{"compound": "InGaS2", "space_group": "P-1", "method": "r²SCAN+rVV10", "hole mass in the heaviest direction [mₑ]": 1.79, "holes' distance to the next band at their edge [eV]": 1.30, "electrons' least distance to the next band, among the states near their edge [eV]": 0.22, "holes' least distance to the next band, among the states near their edge [eV]": 0.91, "mean hole mass within the layers [mₑ]": 0.42}
{"compound": "orthorhombic gadolinium oxyfluoride", "space_group": "Cmcm", "method": "r²SCAN", "largest atomic moment [μB]": 6.84, "magnetisation [T]": 0.00, "lead of parallel spins over the best other order [meV per magnetic atom]": -4}
{"compound": "cubic NiRh2S4", "space_group": "Fd-3m", "method": "r²SCAN", "density [g/cm³]": 5.78, "cohesive energy [eV/atom]": 4.50, "states at Fermi level [per eV per atom]": 0.546}
{"compound": "TiCuGa", "space_group": "P63/mmc", "method": "r²SCAN", "formation energy [eV per atom]": -0.38}